First-principles data

## SrSnSe2 (space group Pmc21)
r²SCAN+rVV10 shifted to the HSE06 gap results
calculated energy difference ΔE (absorption onset minus band gap): 0.21 eV
optical absorption edge at 10 μm⁻¹ (direct transitions only): 1.60 eV
direct optical absorption coefficient α at λ = 589 nm: 22 per μm
ideal PCE at 0.5 μm absorber thickness (direct transitions only): 18.4 %

## BaInBi (space group P3m1)
r²SCAN+rVV10 shifted to the HSE06 gap results
calculated energy difference ΔE (absorption onset minus band gap): 0.06 eV
optical absorption edge at 10 μm⁻¹ (direct transitions only): 0.75 eV
direct optical absorption coefficient α at λ = 589 nm: 44 per μm
ideal PCE at 0.5 μm absorber thickness (direct transitions only): 20.1 %

## Ba2YMnS5 (space group Cmc21)
r²SCAN+rVV10 shifted to the HSE06 gap results
calculated energy difference ΔE (absorption onset minus band gap): 0.08 eV
optical absorption edge at 10 μm⁻¹ (direct transitions only): 1.04 eV
direct optical absorption coefficient α at λ = 589 nm: 10 per μm
ideal PCE at 0.5 μm absorber thickness (direct transitions only): 27.3 %

## YCuSc4S8 (space group R3m)
r²SCAN shifted to the HSE06 gap results
calculated energy difference ΔE (absorption onset minus band gap): 0.06 eV
optical absorption edge at 10 μm⁻¹ (direct transitions only): 3.05 eV
direct optical absorption coefficient α at λ = 589 nm: 0.00 per μm
ideal PCE at 0.5 μm absorber thickness (direct transitions only): 18.3 %

## Hg2O2HBr (space group Cmmm)
r²SCAN shifted to the HSE06 gap results
calculated energy difference ΔE (absorption onset minus band gap): 0.40 eV
optical absorption edge at 10 μm⁻¹ (direct transitions only): 3.73 eV
direct optical absorption coefficient α at λ = 589 nm: 0.00 per μm
ideal PCE at 0.5 μm absorber thickness (direct transitions only): 8.5 %

## SrPmAgS3 (space group P21/m)
r²SCAN shifted to the HSE06 gap results
remark: 4f levels left out
calculated energy difference ΔE (absorption onset minus band gap): 0.82 eV
optical absorption edge at 10 μm⁻¹ (direct transitions only): 3.61 eV
direct optical absorption coefficient α at λ = 589 nm: 0.0094 per μm
ideal PCE at 0.5 μm absorber thickness (direct transitions only): 7.8 %

## EuLu2O4 (space group Pnma)
r²SCAN shifted to the HSE06 gap results
calculated energy difference ΔE (absorption onset minus band gap): 0.00 eV
ideal PCE at 0.5 μm absorber thickness (direct transitions only): 21.5 %

## IrSbAs (space group P21/c)
r²SCAN shifted to the HSE06 gap results
calculated energy difference ΔE (absorption onset minus band gap): 0.20 eV
optical absorption edge at 10 μm⁻¹ (direct transitions only): 1.79 eV
direct optical absorption coefficient α at λ = 589 nm: 27 per μm
ideal PCE at 0.5 μm absorber thickness (direct transitions only): 27.6 %

## MgW2O6 (space group Pmn21)
r²SCAN+U shifted to the HSE06 gap results
calculated energy difference ΔE (absorption onset minus band gap): 0.37 eV
direct optical absorption coefficient α at λ = 589 nm: 16 per μm
ideal PCE at 0.5 μm absorber thickness (direct transitions only): 8.7 %

## Mg30MnNbO32 (space group P4/mmm)
r²SCAN+U shifted to the HSE06 gap results
calculated energy difference ΔE (absorption onset minus band gap): 1.10 eV
optical absorption edge at 10 μm⁻¹ (direct transitions only): 6.51 eV
direct optical absorption coefficient α at λ = 589 nm: 0.00 per μm
ideal PCE at 0.5 μm absorber thickness (direct transitions only): 0.6 %

## Sr2SnTe3 (space group Immm)
r²SCAN+rVV10 shifted to the HSE06 gap results
calculated energy difference ΔE (absorption onset minus band gap): 0.06 eV
optical absorption edge at 10 μm⁻¹ (direct transitions only): 1.69 eV
direct optical absorption coefficient α at λ = 589 nm: 24 per μm
ideal PCE at 0.5 μm absorber thickness (direct transitions only): 28.1 %

## Sr6GaN5 (space group P63/mcm)
r²SCAN shifted to the HSE06 gap results
calculated energy difference ΔE (absorption onset minus band gap): 0.62 eV
optical absorption edge at 10 μm⁻¹ (direct transitions only): 2.52 eV
direct optical absorption coefficient α at λ = 589 nm: 4.7 per μm
ideal PCE at 0.5 μm absorber thickness (direct transitions only): 16.1 %